A Fe-for-Ga substitution ($\mathrm{Fe_{Ga}}$) in triclinic InGa$_{3}$O$_{6}$ [P$\bar{1}$] (site 2i at 0.42 0.69 0.82) was studied in r2SCAN with HSE06 band edges, where its ZPL position for electron capture by a center of charge +1 equals 2.48 eV, its Franck-Condon shift d$_{FC}$ for capture of an electron by a center of charge +1 equals 0.95 eV, its mean phonon energy ħω for electron capture at q = +1 equals 77 meV, its lower bound to the Huang-Rhys S factor for electron capture at a centre in charge state +1 equals 12.4 and its emission peak energy for radiative electron capture in charge state +1 equals 1.53 eV.
A N-for-Te substitution ($\mathrm{N_{Te}}$) in monoclinic Mg$_{2}$ZnTe$_{3}$ [Cc] (site 4a at 0.38 0.24 0.62) was studied in r2SCAN+rVV10 with HSE06 band edges (remark: further charges may be stable), where its ZPL position for electron capture by a center of charge 0 equals 2.57 eV.